DFT results

Formula, Space group, Theory, Result
OsScO4, No. 113, DFT-r2SCAN, cell volume (Z = 2) 136.8 Å³
glaserite-type MoTl2O4, No. 164, DFT-r2SCAN, conventional cell volume (14 atoms) 276.6 Å³; volume per atom 19.76 Å³
Cu2O5S, No. 12, rVV10, unit cell volume (Z = 4) 393.6 Å³
Pt2La2SiGe3, No. 38, DFT-r2SCAN, cell volume V 333.0 Å³; number of formula units Z 2; volume per atom 20.81 Å³
Al2InP3, No. 44, MACE-MPA-0+D3(BJ) (machine-learned potential), cell volume V 263.6 Å³; number of atoms in the cell 12
Li4H16PN3C4O12, No. 1, HSE06+D3, unit cell volume (Z = 1) 352.5 Å³
GeBi4Te7, No. 164, rev-vdW-DF2, volume of the conventional unit cell (12 atoms) 400.1 Å³; volume per atom 33.35 Å³
AgLiPtH2, No. 15, PET-OMat-S (machine-learned potential), conventional cell volume 226.0 Å³; number of formula units Z 4
ZrTiSi4, F222, DFT-PBEsol, cell volume V (24 atoms) 362.4 Å³
InGaSb2, No. 8, DFT-r2SCAN, volume of the unit cell 204.8 Å³; number of formula units Z 2
beta-BiAgSe2, -, MACE-MPA-0 (machine-learned potential), "volume of the unit cell (hexagonal axes, 12 atoms) 303.8 Å³"
ordered In0.125Ga0.125Al0.75, No. 71, PET-OMat-S (machine-learned potential), unit cell volume 291.0 Å³; number of atoms in the cell 16
Au3Sr2Ge, No. 166, DFT-r2SCAN, "unit-cell volume (hexagonal axes, Z = 3) 407.8 Å³; volume per atom 22.65 Å³"
Ga2MgS4, No. 15, DFT-r2SCAN, volume of the unit cell (Z = 12) 1769 Å³; volume per atom 21.06 Å³
Mo2Ta5, No. 166, DFT-r2SCAN, cell volume (hexagonal axes) 362.1 Å³; number of atoms in the cell 21
pyrolusite (MnO2), -, r2SCAN+rVV10, unit cell volume 54.60 Å³; number of formula units Z 2; volume per atom 9.100 Å³
ordered Mg3Sb0.5PAs0.5, No. 12, PET-OMat-S (machine-learned potential), cell volume (20 atoms) 478.7 Å³; volume per atom 23.94 Å³
Al2MgO4, No. 160, DFT-HSE06, "cell volume (hexagonal axes, Z = 24) 1583 Å³"
Y3PtZn2, P-3m1, SevenNet-0 (machine-learned potential), volume of the conventional unit cell 134.0 Å³; number of formula units Z 1
AgInTe2, C2, r2SCAN+D3(BJ)-ATM, unit cell volume (8 atoms) 268.5 Å³
NbCuRaS4, No. 82, DFT-r2SCAN, cell volume V (Z = 2) 352.2 Å³; volume per atom 25.16 Å³
GeTc2O6, No. 162, DFT-r2SCAN, cell volume (Z = 1) 89.01 Å³
CuAl2, No. 12, DFT-PBE, unit cell volume 175.8 Å³; number of formula units Z 4
ordered Mg0.4Zn0.6O, No. 5, SCAN+rVV10, cell volume (20 atoms) 233.7 Å³